Crystal	Space group	Functional	Result
CuWSe4	P2/c	DFT (r2SCAN)	conventional cell volume (Z = 2) 255.4 Å³; volume per atom 21.28 Å³
tetragonal Zr$_2$GaSbSe$_2$	P$\bar{4}$m2	DFT (r2SCAN)	unit cell volume 123.6 Å³; number of formula units Z 1
Cs2CuBiF6	P4/mmm	DFT-PBEsol	unit-cell volume (Z = 1) 199.6 Å³
tetragonal Cu$_4$La$_2$As$_3$	I$\bar{4}$m2	DFT (r2SCAN)	unit cell volume (18 atoms) 350.1 Å³